First-principles data

Within HSE, BeZnSe2 (Pmc2_1, no. 26) is found to have a calculated smallest direct gap of 3.490 eV.
AgCuHgSnSe4 (I-4, no. 82) was studied in r2SCAN+rVV10, where its field gradient Vzz (Ag) equals -4.02 ×10²¹ V/m², its field gradient's asymmetry (Ag) equals 0.00, its field gradient Vzz (Cu) equals 2.28 ×10²¹ V/m², its field gradient's asymmetry (Cu) equals 0.00, its quadrupole coupling size (Cu) equals 12.1 MHz and its highest NQR line (Cu) equals 6.06 MHz.
Within HSE, Zr2ON2 (P1, no. 1) is found to have a calculated least direct gap of 2.77 eV and a calculated band gap with spin-orbit coupling of 2.75 eV.
NbV3W4 (P4/mmm, no. 123) was studied in r²SCAN, where its absorption of a small sphere in water (400 to 700 nm) equals 11 μm²/μm³ and its absorption of a small sphere in water (700 to 1350 nm) equals 4.5 μm²/μm³.
KGaI2 (Cm, no. 8) was studied in r2SCAN+rVV10, where its mean Bader basin volume (K) equals 21.8 Å³, its mean Bader basin volume (Ga) equals 27.8 Å³ and its mean Bader basin volume (I) equals 53.3 Å³.
SrCu2GeO4 (I-42m, no. 121) was studied in RPA@r2SCAN (remark: doubtful: it includes the strain energy of another functional's geometry), where its energy of formation equals -1.70 eV per atom.
Within r²SCAN, HfTi2 (P6/mmm, no. 191) is found to have a states at the Fermi level of 0.57 per eV per atom.
V on Ge(110) was studied in r2SCAN with HSE06 band edges, where its electron barrier equals 0.581 eV and its hole barrier equals 0.0719 eV.
Within GGA-PBEsol, K2AlTlI6 (R3, no. 146) (using the K2ScTlI6 cell parameters) is found to have a lowest optical phonon at the zone centre (negative if imaginary) of 26.77 cm⁻¹, a mean electronic relative permittivity of 4.300 and a long-wavelength refractive index (mean over directions) of 2.074.
BaPdCu5P2 (P4/mmm, no. 123) was studied in r²SCAN, where its unscreened plasma energy of free electrons equals 3.67 eV, its least unscreened plasma energy over polarisations equals 2.26 eV, its lowest plasmon equals 12.64 eV, its sunlight absorbed by an opaque piece equals 50 %, its daylight through a 10 nm film equals 33 % and its width of hyperbolic range equals 0.00 eV.
Within r²SCAN, CaYMg2 (P4/mmm, no. 123) is found to have a unscreened plasma energy of free electrons of 3.60 eV, a least unscreened plasma energy over polarisations of 3.01 eV, a lowest plasmon of 10.63 eV, a plasmonic quality −ε1/ε2 at 633 nm of 0.57, a sunlight absorbed by an opaque piece of 40 % and a daylight through a 10 nm film of 40 %.
Within r2SCAN + spin-orbit coupling, free holes in neodymium dioxymonocyanamide (Nd2O2(CN2)) (P-3m1, no. 164) is found to have a highest power factor over relaxation time (300 K) of 21 ×10¹⁰ W/(m K² s), a highest power factor over relaxation time (600 K) of 46 ×10¹⁰ W/(m K² s) and a highest power factor over relaxation time (900 K) of 56 ×10¹⁰ W/(m K² s).